{"compound": "InKSiS4", "space_group": "Cmcm, #63", "method": "r²SCAN+rVV10", "calculated smallest direct gap [eV]": 2.10}
{"compound": "Ag2PTeSe4", "space_group": "P1, #1", "method": "r²SCAN+rVV10", "volume-specific absorption cross-section σ_abs/V of a small sphere in H₂O (400–700 nm) [μm²/μm³]": 13, "volume-specific absorption cross-section σ_abs/V of a small sphere in H₂O (700–1350 nm) [μm²/μm³]": 4.3}
{"compound": "Al2GaN3", "space_group": "Cm, #8", "method": "r²SCAN", "modulus of rigidity [GPa]": 126, "modulus of elasticity in tension [GPa]": 313}
{"compound": "Ca2AlMoO6", "space_group": "P21/c", "method": "r²SCAN+U", "E above hull [meV atom⁻¹]": 8, "density ρ [g/cc]": 4.55}
{"compound": "YNi2Zn10", "space_group": "Cmcm", "method": "r²SCAN", "resistivity–mean free path product along the worst axis [×10⁻¹⁶ Ω m²]": 17.0}
{"compound": "Ga2Fe3", "space_group": "R-3m, #166", "method": "r²SCAN", "electric field gradient (EFG) V_zz at iron nuclei [×10²¹ V/m²]": -5.10, "η of the EFG at Fe": 0.31}
{"compound": "AgK2ClF6", "space_group": "P-1, #2", "method": "r²SCAN", "average atomic basin volume of potassium from Bader analysis [Å3]": 20.0, "average atomic basin volume of silver from Bader analysis [Å3]": 14.3, "average atomic basin volume of chlorine from Bader analysis [Å3]": 29.5, "average atomic basin volume of fluorine from Bader analysis [Å3]": 16.5}
{"compound": "Pd6SiSb2", "space_group": "P-62m, #189", "method": "r²SCAN", "elastic modulus c11 [GPa]": 202, "elastic modulus c12 [GPa]": 134, "elastic modulus c13 [GPa]": 126, "elastic modulus c33 [GPa]": 142, "elastic modulus c44 [GPa]": 29.5}
{"compound": "SnCaAs2", "space_group": "I-42d, #122", "method": "HSE", "wavenumber of the lowest-lying optical phonon at the Brillouin zone centre (negative if imaginary) [cm^-1]": 67.57}
{"compound": "orthorhombic SnLi4S4", "system": "CB electrons", "method": "r²SCAN+SOC", "Seebeck coefficient (1e+18 cm⁻³ doping, 300 K) [uV/K]": -627, "Seebeck coefficient (1e+19 cm⁻³ doping, 300 K) [uV/K]": -430, "Seebeck coefficient (1e+20 cm⁻³ doping, 300 K) [uV/K]": -239, "Seebeck coefficient (1e+21 cm⁻³ doping, 300 K) [uV/K]": -63}
{"compound": "Cs3NaZn2Sn2", "space_group": "Pm", "method": "r²SCAN", "minimum Zn–Sn interatomic distance [Å]": 2.58, "minimum Na–Sn interatomic distance [Å]": 3.50, "minimum Cs–Sn interatomic distance [Å]": 3.70, "d_NN(Cs–Cs) [Å]": 3.90, "minimum Cs–Zn interatomic distance [Å]": 3.93}
{"compound": "C8H8CuF6N4Sb", "space_group": "P-1, #2", "method": "r²SCAN+rVV10", "electron band mass [m0]": 34.00}
{"compound": "LiNbO3-type ULiO3", "method": "r²SCAN+U", "absolute value of eQV_zz/h at the oxygen nucleus [MHz]": 0.932, "O NQR frequency ν_NQR (highest line) [MHz]": 0.269}
{"compound": "TlAgCd2Se4", "space_group": "I-4", "system": "neutral Tl vacancy", "method": "r²SCAN", "ΔM_tot per vacancy [Bohr magnetons]": 0.00}
{"compound": "Fe2Tb2Si2C", "space_group": "C2/m, #12", "method": "r²SCAN", "Tb 5d orbital occupancy per atom": 2.2, "Fe 3d orbital occupancy per atom": 6.9, "iron 3d band centre (filled states only, Fermi level at zero) [eV]": -2.38, "Si 3p orbital occupancy per atom": 3.0, "silicon 3p band centre (filled states only, Fermi level at zero) [eV]": -3.10, "C 2p orbital occupancy per atom": 3.2}
{"compound": "U3Si", "space_group": "I4/mcm", "system": "(101) surface, 4.8 Å film", "method": "MS-B86bl", "D(E) averaged from about 0.2 eV below to about 0.2 eV above E_F [states/eV per atom]": 2.672}
{"compound": "P42/mnm MnF2(110) on P42/mnm CoF2(110)", "method": "r²SCAN+rVV10 with HSE06 band edges", "valence-band offset (MnF2 minus CoF2) [eV]": -0.153, "conduction-band offset (MnF2 minus CoF2) [eV]": -0.303}
{"compound": "BaSr3Pu2N6", "space_group": "C2/m", "method": "r²SCAN", "electric field gradient (EFG) V_zz at barium nuclei [×10²¹ V/m²]": -36.4, "η of the EFG at Ba": 0.27, "absolute value of eQV_zz/h at the barium nucleus [MHz]": 208, "Ba NQR frequency ν_NQR (highest line) [MHz]": 105}
{"compound": "RhMo2", "space_group": "Fd-3m, #227", "method": "GGA-PBEsol", "formation energy [eV atom⁻¹]": 0.23}
{"compound": "La2MnIr3", "space_group": "R-3m", "method": "r²SCAN", "d ln M/d ln V": 0.75, "bulk modulus of elasticity [GPa]": 143}
{"compound": "CoSb3P6O24", "space_group": "P1, #1", "method": "r²SCAN+U", "formation energy [eV atom⁻¹]": -2.10}
{"compound": "Pd5Ba2Ge4", "space_group": "Cmce, #64", "method": "r²SCAN", "remark": "metallic, and in good metals electrons carry most of the heat", "K/G": 2.55, "compressional wave velocity [km s⁻¹]": 4.04, "shear-wave speed c_s [km s⁻¹]": 2.05, "mean sound velocity v_m [km s⁻¹]": 2.30, "Θ_D [K]": 247, "minimum lattice thermal conductivity [W/(m·K)]": 0.59}
{"compound": "La3BO3N2", "space_group": "Pnma, #62", "system": "v_O, 4c site (0.4, 0.25, 0.42), most favorable growth conditions for this defect", "method": "r²SCAN with HSE06 band edges", "remark": "further charges may be stable", "E_f(q = +2, E_F = E_VBM) [eV]": -3.59, "E_f(q = +1, E_F = E_VBM) [eV]": -1.51}
{"compound": "MgZrB2O6", "space_group": "R-3, #148", "method": "r²SCAN with the gap of HSE06, with independent particles", "largest principal refractive index in the long-wavelength limit": 1.82, "E_0 (Wemple-DiDomenico model) [eV]": 11.4}
{"compound": "Ir2TiZrCa", "space_group": "I-4m2, #119", "method": "r²SCAN", "density of states at the Fermi level [per eV per atom]": 0.76}
{"compound": "C6H6NO6PZn", "space_group": "P21/m", "method": "r²SCAN+rVV10", "N 2p orbital occupancy per atom": 3.6, "occupied N 2p band centre relative to the VBM [eV]": -4.56, "H 1s orbital occupancy per atom": 0.5, "occupied H 1s band centre relative to the VBM [eV]": -6.40, "Zn 3d orbital occupancy per atom": 10, "occupied Zn 3d band centre relative to the VBM [eV]": -3.77}
{"compound": "MnCoCa2N2", "space_group": "P42/mnm, #136", "system": "(101) face", "method": "r²SCAN", "surface energy [J m-2]": 1.47}
{"compound": "Sn3MgCs2Se8", "space_group": "P212121, #19", "method": "revPBE+D3", "formation energy [eV atom⁻¹]": -0.71}
{"compound": "GdS2", "space_group": "P21/c, #14", "system": "(001) face, 11.6 Å thick film", "method": "r²SCAN", "surface ionization energy [eV]": 5.59}
{"compound": "ordered Hf0.25Ti0.75NBr", "space_group": "Pm, #6", "method": "HSE06+D3(BJ)", "calculated bandgap energy [eV]": 1.61}
{"compound": "Zn3CuCa", "space_group": "Cmcm, #63", "method": "r²SCAN", "wavelength of the dip in reflectivity [nm]": 520, "R at the reflectance dip [%]": 60}
{"compound": "α-W(110) on Ir2P(110)", "method": "r²SCAN+rVV10", "work of separation per unit area [J m-2]": 5.30, "shortest interatomic distance across the interface [Å]": 2.58, "contact potential difference [eV]": -0.20}